| Compound | Space group | Case | experiment | Method | Result |
|---|---|---|---|---|---|
| NaH$_{3}$F$_{4}$ | #155 | - | - | r2SCAN | static dielectric constant 3.9 |
| Al4P3As | R3m | +1.5% shear strain between [0001] and [11-20] | - | HSEsol | calculated smallest direct gap 2.887 eV |
| A15 Nb$_{3}$Ga | - | - | a = 5.171 Å (Cr3Si type, annealed) | PBEsol | density 8.621 g/cm³; mean distance to the nearest neighbour 2.636 Å; lattice constant a 5.120 Å; mean distance from the Nb site to its 14 nearest neighbours 2.975 Å |
| Li2LaAgP2 | P3m1 | - | - | r2SCAN+rVV10 | formation energy -1.00 eV per atom |